Computed values

| Compound | Space group | Functional | Result |
|---|---|---|---|
| PtS₂ | R3̄m | HSE06+D3 | volume of the conventional unit cell (hexagonal axes, 9 atoms) 168.0 Å³ |
| spinel Fe₂GeO₄ | - | HSE06 | cell volume 597.0 Å³; number of formula units Z 8 |